r2SCAN run on alpha-quartz SiO2 in P3221, F(O)–C(O) pair (remark: C_O–F_O(+1) has rearranged away from the named sites; C_O–F_O(0) has rearranged away from the named sites) finished: transition level ε(+/0) measured from the VBM = 0.65 eV
r2SCAN run on HfLu2O5 in Cmcm finished: atomic volume = 14.8 Å³/atom
r2SCAN run on ZrAuInGa in Pmmm finished: number of 5p electrons per indium atom in filled states = 2.1, occupied In 5p band center relative to the Fermi level = -3.83 eV, number of 4s electrons per gallium atom in filled states = 1.2, occupied Ga 4s band center relative to the Fermi level = -6.37 eV, number of 4p electrons per gallium atom in filled states = 2.2, occupied Ga 4p band center relative to the Fermi level = -3.27 eV
r2SCAN run on PdLi4SbO6 in C2 finished: net magnetization = 0.00 μ_B/atom
r2SCAN run on SnAl2MgP4 in I-4 finished: clamped-ion permittivity ε∞ computed with the r2SCAN functional = 7.92
r2SCAN run on Ni3Ti in R-3m finished: average DOS within approximately ±0.4 eV of the Fermi level = 0.332 states/eV per atom, total energy with respect to the I4/mmm structure = -60.34 meV/atom
r2SCAN run on Nb3LaO9 in C2 finished: main Raman peak position = 179 cm-1, % of total integrated Raman intensity in the dominant peak = 16, scattering efficiency of the most intense Raman band = 1300 ×10⁻⁹ per cm per sr, summed Raman efficiency ΣS_i (all peaks) = 8100 ×10⁻⁹ per cm per sr, orientationally averaged clamped-ion permittivity = 5.26
r2SCAN run on Ba3Ga2HfO8 in P-3m1 finished: number of 5d electrons per hafnium atom in filled states = 1.8, occupied Hf 5d band center relative to the valence band maximum = -3.31 eV, number of 2p electrons per oxygen atom in filled states = 5.1, occupied O 2p band center relative to the valence band maximum = -1.92 eV